Simulation summary

Compound & Symmetry & Functional & Remark & Result \\
\hline
diantimony triselenide (Sb2Se3) & R-3c & HSE06 + spin-orbit coupling & - & intrinsic a-axis conductivity normalised by the relaxation time τ at 300 K 0.011 ×10¹⁸ per Ω m s; intrinsic a-axis conductivity normalised by the relaxation time τ at 600 K 0.57 ×10¹⁸ per Ω m s; intrinsic a-axis conductivity normalised by the relaxation time τ at 900 K 2.6 ×10¹⁸ per Ω m s; relaxation-time-normalized electrical conductivity of the undoped crystal parallel to the c axis at 300 K 0.0060 ×10¹⁸ per Ω m s; relaxation-time-normalized electrical conductivity of the undoped crystal parallel to the c axis at 600 K 0.31 ×10¹⁸ per Ω m s; relaxation-time-normalized electrical conductivity of the undoped crystal parallel to the c axis at 900 K 1.5 ×10¹⁸ per Ω m s \\
CuPSe & Pnma & r²SCAN + spin-orbit coupling & The undoped crystal's own electrons and holes change the coefficient by 10 μV/K or more up to 10²¹ per cm³ at 300 K, up to 10²¹ at 600 K and up to 10²¹ at 900 K, and the second set's often at heavier doping and lower temperature too. Those values, of which some even have their sign reversed, hang on the overlap, and on giving electrons and holes the same relaxation time. r2SCAN can close a real gap & intrinsic a-axis conductivity normalised by the relaxation time τ at 300 K 26 ×10¹⁸ per Ω m s; intrinsic a-axis conductivity normalised by the relaxation time τ at 600 K 28 ×10¹⁸ per Ω m s; intrinsic a-axis conductivity normalised by the relaxation time τ at 900 K 30 ×10¹⁸ per Ω m s; σb/τ (undoped, 300 K) 83 ×10¹⁸ per Ω m s; σb/τ (undoped, 600 K) 98 ×10¹⁸ per Ω m s; σb/τ (undoped, 900 K) 120 ×10¹⁸ per Ω m s \\
ScNbNi2Sn2 & R3m & HSE06 + spin-orbit coupling & - & undoped conductivity σ divided by scattering time τ at 300 K 5.2e-05 ×10¹⁸ per Ω m s; undoped conductivity σ divided by scattering time τ at 600 K 0.047 ×10¹⁸ per Ω m s; undoped conductivity σ divided by scattering time τ at 900 K 0.57 ×10¹⁸ per Ω m s \\
ZnMoN2 & P63mc & HSE06 + spin-orbit coupling & - & undoped conductivity σ divided by scattering time τ at 300 K 7.1e-05 ×10¹⁸ per Ω m s; undoped conductivity σ divided by scattering time τ at 600 K 0.036 ×10¹⁸ per Ω m s; undoped conductivity σ divided by scattering time τ at 900 K 0.38 ×10¹⁸ per Ω m s \\